DFT results

CrGaTeO6 (P42nm, no. 102)
functional: r2SCAN+U
Curie Weiss temperature: -12 K

NiSbS (nickel antimony sulfide) (Pmn21, no. 31)
functional: r2SCAN meta-GGA
Curie Weiss temperature: 131 K

GdScH2Br4 (P-6m2)
functional: r2SCAN+rVV10
Curie Weiss temperature: -19 K

Y3FeGa3Ge2 (P-62m)
functional: r2SCAN meta-GGA
Curie Weiss temperature: -1160 K